Computed values

[HSE06 with spin–orbit coupling] ScVO4 in P2/c, free holes: peak relaxation-time-normalized power factor at 300 K = 11 ×10¹⁰ W/(m K² s), peak relaxation-time-normalized power factor at 600 K = 26 ×10¹⁰ W/(m K² s), peak relaxation-time-normalized power factor at 900 K = 41 ×10¹⁰ W/(m K² s)
[HSE06 with spin–orbit coupling] Sr2Zn2As3 in C2/m, free holes: peak relaxation-time-normalized power factor at 300 K = 8.0 ×10¹⁰ W/(m K² s), peak relaxation-time-normalized power factor at 600 K = 15 ×10¹⁰ W/(m K² s), peak relaxation-time-normalized power factor at 900 K = 20 ×10¹⁰ W/(m K² s)
[HSE06 with spin–orbit coupling] NaNbN2 in R-3m, n-type conduction: peak relaxation-time-normalized power factor at 300 K = 12 ×10¹⁰ W/(m K² s), peak relaxation-time-normalized power factor at 600 K = 42 ×10¹⁰ W/(m K² s), peak relaxation-time-normalized power factor at 900 K = 86 ×10¹⁰ W/(m K² s)
[r2SCAN with spin–orbit coupling] AgAlGeTe4 in I-4, n-type conduction (remark: The undoped crystal's own electrons and holes change the coefficient by 10 μV/K or more up to 10¹⁸ per cm³ at 600 K and up to 10¹⁹ at 900 K, and the second set's often at heavier doping and lower temperature too. Those values hang on the gap, and on giving electrons and holes the same relaxation time. r2SCAN usually makes a gap too narrow. HSE06 gives these bands a gap of 0.88 eV): peak relaxation-time-normalized power factor at 300 K = 3.2 ×10¹⁰ W/(m K² s), peak relaxation-time-normalized power factor at 600 K = 9.5 ×10¹⁰ W/(m K² s), peak relaxation-time-normalized power factor at 900 K = 15 ×10¹⁰ W/(m K² s)
[HSE06 with spin–orbit coupling] ZnIn2Se3S in P1, n-type conduction: peak relaxation-time-normalized power factor at 300 K = 1.6 ×10¹⁰ W/(m K² s), peak relaxation-time-normalized power factor at 600 K = 4.5 ×10¹⁰ W/(m K² s), peak relaxation-time-normalized power factor at 900 K = 7.9 ×10¹⁰ W/(m K² s)
[HSE06 with spin–orbit coupling] HfSnO4 in Cmmm, n-type conduction: peak relaxation-time-normalized power factor at 300 K = 2.5 ×10¹⁰ W/(m K² s), peak relaxation-time-normalized power factor at 600 K = 6.9 ×10¹⁰ W/(m K² s), peak relaxation-time-normalized power factor at 900 K = 12 ×10¹⁰ W/(m K² s)
[r2SCAN with spin–orbit coupling] brownmillerite Ba2In2O5, free holes: peak relaxation-time-normalized power factor at 300 K = 7.0 ×10¹⁰ W/(m K² s), peak relaxation-time-normalized power factor at 600 K = 13 ×10¹⁰ W/(m K² s), peak relaxation-time-normalized power factor at 900 K = 18 ×10¹⁰ W/(m K² s)
[HSE06 with spin–orbit coupling] BiP3O9 in P21/c, electrons: peak relaxation-time-normalized power factor at 300 K = 9.0 ×10¹⁰ W/(m K² s), peak relaxation-time-normalized power factor at 600 K = 17 ×10¹⁰ W/(m K² s), peak relaxation-time-normalized power factor at 900 K = 20 ×10¹⁰ W/(m K² s)
[r2SCAN with spin–orbit coupling] Ge(TeO3)2 in P21/c, holes: peak relaxation-time-normalized power factor at 300 K = 8.6 ×10¹⁰ W/(m K² s), peak relaxation-time-normalized power factor at 600 K = 13 ×10¹⁰ W/(m K² s), peak relaxation-time-normalized power factor at 900 K = 14 ×10¹⁰ W/(m K² s)
[HSE06 with spin–orbit coupling] Y2P4O13 in C2221, holes: peak relaxation-time-normalized power factor at 300 K = 8.0 ×10¹⁰ W/(m K² s), peak relaxation-time-normalized power factor at 600 K = 9.8 ×10¹⁰ W/(m K² s), peak relaxation-time-normalized power factor at 900 K = 9.3 ×10¹⁰ W/(m K² s)
[HSE06 with spin–orbit coupling] PtSiS in Pca2_1, free holes: peak relaxation-time-normalized power factor at 300 K = 23 ×10¹⁰ W/(m K² s), peak relaxation-time-normalized power factor at 600 K = 57 ×10¹⁰ W/(m K² s), peak relaxation-time-normalized power factor at 900 K = 87 ×10¹⁰ W/(m K² s)
[r2SCAN with spin–orbit coupling] Ba2HfO4 in I4/mmm, n-type conduction: peak relaxation-time-normalized power factor at 300 K = 7.0 ×10¹⁰ W/(m K² s), peak relaxation-time-normalized power factor at 600 K = 26 ×10¹⁰ W/(m K² s), peak relaxation-time-normalized power factor at 900 K = 48 ×10¹⁰ W/(m K² s)
[r2SCAN with spin–orbit coupling] hexagonal LaBr3 in P63/m, holes: peak relaxation-time-normalized power factor at 300 K = 9.3 ×10¹⁰ W/(m K² s), peak relaxation-time-normalized power factor at 600 K = 19 ×10¹⁰ W/(m K² s), peak relaxation-time-normalized power factor at 900 K = 23 ×10¹⁰ W/(m K² s)
[HSE06 with spin–orbit coupling] CdSnAsP in Cc, n-type conduction: peak relaxation-time-normalized power factor at 300 K = 0.92 ×10¹⁰ W/(m K² s), peak relaxation-time-normalized power factor at 600 K = 2.5 ×10¹⁰ W/(m K² s), peak relaxation-time-normalized power factor at 900 K = 4.9 ×10¹⁰ W/(m K² s)
[HSE06 with spin–orbit coupling] ordered Ba0.5Ca0.5As in P-62m, free holes: peak relaxation-time-normalized power factor at 300 K = 3.8 ×10¹⁰ W/(m K² s), peak relaxation-time-normalized power factor at 600 K = 12 ×10¹⁰ W/(m K² s), peak relaxation-time-normalized power factor at 900 K = 20 ×10¹⁰ W/(m K² s)
[r2SCAN with spin–orbit coupling] ordered BaSe0.75S0.25 in R-3m, free holes: peak relaxation-time-normalized power factor at 300 K = 13 ×10¹⁰ W/(m K² s), peak relaxation-time-normalized power factor at 600 K = 27 ×10¹⁰ W/(m K² s), peak relaxation-time-normalized power factor at 900 K = 39 ×10¹⁰ W/(m K² s)
[HSE06 with spin–orbit coupling] SiO2 in C222_1, free holes: peak relaxation-time-normalized power factor at 300 K = 13 ×10¹⁰ W/(m K² s), peak relaxation-time-normalized power factor at 600 K = 27 ×10¹⁰ W/(m K² s), peak relaxation-time-normalized power factor at 900 K = 34 ×10¹⁰ W/(m K² s)
[r2SCAN with spin–orbit coupling] BaAu2SnS4 in C222_1, n-type conduction (remark: The undoped crystal's own electrons and holes change the coefficient by 10 μV/K or more up to 10¹⁸ per cm³ at 900 K, and the second set's often at heavier doping and lower temperature too. Those values hang on the gap, and on giving electrons and holes the same relaxation time. r2SCAN usually makes a gap too narrow. HSE06 gives these bands a gap of 1.40 eV): peak relaxation-time-normalized power factor at 300 K = 2.5 ×10¹⁰ W/(m K² s), peak relaxation-time-normalized power factor at 600 K = 6.6 ×10¹⁰ W/(m K² s), peak relaxation-time-normalized power factor at 900 K = 11 ×10¹⁰ W/(m K² s)
[r2SCAN with spin–orbit coupling] YSiTe3 in P-31m, free holes (remark: The undoped crystal's own electrons and holes change the coefficient by 10 μV/K or more up to 10¹⁸ per cm³ at 900 K, and the second set's often at heavier doping and lower temperature too. Those values hang on the gap, and on giving electrons and holes the same relaxation time. r2SCAN usually makes a gap too narrow. HSE06 gives these bands a gap of 1.21 eV): maximum power factor divided by relaxation time at 300 K with a Seebeck coefficient magnitude of at least 100 μV/K = 7.8 ×10¹⁰ W/(m K² s)
[HSE06] NdCdGa in P-62m, free holes: peak relaxation-time-normalized power factor at 300 K = 2.3 ×10¹⁰ W/(m K² s), peak relaxation-time-normalized power factor at 600 K = 5.1 ×10¹⁰ W/(m K² s), peak relaxation-time-normalized power factor at 900 K = 5.5 ×10¹⁰ W/(m K² s)
[r2SCAN with spin–orbit coupling] Ag2SnTeS2 in Cmc21, holes (remark: The undoped crystal's own electrons and holes change the coefficient by 10 μV/K or more up to 10¹⁸ per cm³ at 600 K and up to 10¹⁹ at 900 K, and the second set's often at heavier doping and lower temperature too. Those values, of which some even have their sign reversed, hang on the gap, and on giving electrons and holes the same relaxation time. r2SCAN usually makes a gap too narrow. HSE06 gives these bands a gap of 1.06 eV): peak relaxation-time-normalized power factor at 300 K = 11 ×10¹⁰ W/(m K² s), peak relaxation-time-normalized power factor at 600 K = 28 ×10¹⁰ W/(m K² s), peak relaxation-time-normalized power factor at 900 K = 42 ×10¹⁰ W/(m K² s)
[r2SCAN with spin–orbit coupling] Sn3SeS3 in P2_1/m, free holes (remark: The undoped crystal's own electrons and holes change the coefficient by 10 μV/K or more up to 10¹⁹ per cm³ at 300 K, up to 10²⁰ at 600 K and up to 10²⁰ at 900 K, and the second set's often at heavier doping and lower temperature too. Those values, of which some even have their sign reversed, hang on the overlap, and on giving electrons and holes the same relaxation time. r2SCAN can close a real gap. HSE06 gives these bands a gap of 0.20 eV): peak relaxation-time-normalized power factor at 300 K = 3.3 ×10¹⁰ W/(m K² s), peak relaxation-time-normalized power factor at 600 K = 4.9 ×10¹⁰ W/(m K² s), peak relaxation-time-normalized power factor at 900 K = 6.0 ×10¹⁰ W/(m K² s)
[HSE06 with spin–orbit coupling] Ag2CuTaTe4 in P-42m, n-type conduction: peak relaxation-time-normalized power factor at 300 K = 12 ×10¹⁰ W/(m K² s), peak relaxation-time-normalized power factor at 600 K = 25 ×10¹⁰ W/(m K² s), peak relaxation-time-normalized power factor at 900 K = 32 ×10¹⁰ W/(m K² s)
[HSE06 with spin–orbit coupling] ordered In0.5Al0.5P in I-42d, free holes: peak relaxation-time-normalized power factor at 300 K = 17 ×10¹⁰ W/(m K² s), peak relaxation-time-normalized power factor at 600 K = 50 ×10¹⁰ W/(m K² s), peak relaxation-time-normalized power factor at 900 K = 87 ×10¹⁰ W/(m K² s)
[HSE06 with spin–orbit coupling] Li(NH3)I in Cmc21, electrons: peak relaxation-time-normalized power factor at 300 K = 2.5 ×10¹⁰ W/(m K² s), peak relaxation-time-normalized power factor at 600 K = 7.0 ×10¹⁰ W/(m K² s), peak relaxation-time-normalized power factor at 900 K = 12 ×10¹⁰ W/(m K² s)
[HSE06 with spin–orbit coupling] CuScZrS4 in Imma, free holes: peak relaxation-time-normalized power factor at 300 K = 12 ×10¹⁰ W/(m K² s), peak relaxation-time-normalized power factor at 600 K = 31 ×10¹⁰ W/(m K² s), peak relaxation-time-normalized power factor at 900 K = 52 ×10¹⁰ W/(m K² s)
[r2SCAN with spin–orbit coupling] SrGeF6 in R-3, free holes (remark: The holes are so heavy that they may hop rather than move in bands, which the calculation assumes): peak relaxation-time-normalized power factor at 300 K = 9.8 ×10¹⁰ W/(m K² s), peak relaxation-time-normalized power factor at 600 K = 8.4 ×10¹⁰ W/(m K² s), peak relaxation-time-normalized power factor at 900 K = 7.3 ×10¹⁰ W/(m K² s)
[HSE06 with spin–orbit coupling] Ge3Sb2O9 in P6_3/m, n-type conduction: peak relaxation-time-normalized power factor at 300 K = 10 ×10¹⁰ W/(m K² s), peak relaxation-time-normalized power factor at 600 K = 21 ×10¹⁰ W/(m K² s), peak relaxation-time-normalized power factor at 900 K = 29 ×10¹⁰ W/(m K² s)
[HSE06 with spin–orbit coupling] CaCd2As2 in P-3m1, n-type conduction: maximum power factor divided by relaxation time at 300 K with a Seebeck coefficient magnitude of at least 100 μV/K = 1.2 ×10¹⁰ W/(m K² s), maximum power factor divided by relaxation time at 600 K with a Seebeck coefficient magnitude of at least 100 μV/K = 6.1 ×10¹⁰ W/(m K² s)
[HSE06 with spin–orbit coupling] MgAl2Se4 in I-4, n-type conduction: peak relaxation-time-normalized power factor at 300 K = 7.6 ×10¹⁰ W/(m K² s), peak relaxation-time-normalized power factor at 600 K = 26 ×10¹⁰ W/(m K² s), peak relaxation-time-normalized power factor at 900 K = 48 ×10¹⁰ W/(m K² s)
[r2SCAN with spin–orbit coupling] TmPO4 in I4_1/amd, n-type conduction: peak relaxation-time-normalized power factor at 300 K = 21 ×10¹⁰ W/(m K² s), peak relaxation-time-normalized power factor at 600 K = 50 ×10¹⁰ W/(m K² s), peak relaxation-time-normalized power factor at 900 K = 71 ×10¹⁰ W/(m K² s)
[r2SCAN with spin–orbit coupling] zincblende BeS in F-43m, free holes: maximum power factor divided by relaxation time at 300 K with a Seebeck coefficient magnitude of at least 100 μV/K = 18 ×10¹⁰ W/(m K² s)